## Ta2Mo4C5 (P1)
PET-MAD-S 1.6 (machine-learned potential) results
cell volume (Z = 1): 127.5 Å³